tetragonal Sr2GaO3Cl (P4/nmm, #129) by r2SCAN -> modulus of rigidity 46.8 GPa, Young's modulus E 115 GPa, ν 0.23, D_calc 4.98 g/cc, bulk modulus −V(∂P/∂V) 61.9 GPa, universal anisotropic index 1.3